Computed values

We ran PBEsol on a (0001) slab of MgNi3 (P6_3/mmc, #194) (8.2 Å film) (remark: doubtful) and found that its net spin moment is 0.3 μ_B/atom.
We ran r²SCAN+rVV10 and r²SCAN on WMo3Se8 (P-6m2, #187) and found that its wavenumber ν̃ of the most intense IR line is 287 cm-1, its absolute infrared intensity of the most intense band is 254 km/mol, its combined IR intensity of all vibrational modes is 316 km/mol and its maximum polar-mode LO frequency ωLO is 355 cm-1.
When Au2CuSn (R3m, #160) is calculated with HSE06, the heat of formation is 0.0 eV atom⁻¹.
When AgHg3Cl8 (P-1) is calculated with r²SCAN+rVV10, the size of the spin moment per silver atom with spin-orbit interaction included is 0.37 Bohr magnetons.
When YCuGa3 (I-4m2, #119) is calculated with r²SCAN, the bare intraband plasma frequency ħω_p is 4.52 eV, the minimum principal-axis bare plasma energy ħω_p,min is 3.60 eV, the lowest-energy plasmon is 14.46 eV, the solar absorptance of an opaque sample is 43 %, the light transmittance τv of a 10 nm layer is 22 % and the hyperbolic bandwidth is 0.00 eV.
When Rb2NbI6 (C2/m, #12) is calculated with r²SCAN+rVV10, the E(VB) − E(VB−1) in the spin channel of the valence-band maximum is 0.07 eV.
We ran r²SCAN+rVV10 on C28H22N2O18Sm2 (P-1, #2) and found that its energy separation ΔE to the next valence band is 0.16 eV.
We ran HSE06 on Sr6S5Se (C2/m) and found that its heat of formation is -2.3 eV atom⁻¹.
We ran r²SCAN on HfTa2NbC4 (P2/m, #10) and found that its bandgap calculated with spin–orbit coupling (SOC) is 0.00 eV.
We ran r²SCAN+rVV10 on K2Bi8Se13 (C2/m, #12) and found that its per-axis rms displacement of K atoms from equilibrium at 298 K is 0.155 Å, its per-axis rms displacement of Bi atoms from equilibrium at 298 K is 0.120 Å and its per-axis rms displacement of Se atoms from equilibrium at 298 K is 0.111 Å.
We ran r²SCAN+rVV10 with HSE06 band edges on the Rb2PbCl6(100)/WO3(001) interface and found that its band offset VBM(Rb2PbCl6) − VBM(WO3) is 0.95 eV and its band offset CBM(Rb2PbCl6) − CBM(WO3) is 1.56 eV.
When In6Al7 (R-3m, #166) is calculated with r²SCAN, the product of resistivity and electron mean free path along the least favourable axis is 8.29 ×10⁻¹⁶ Ω m².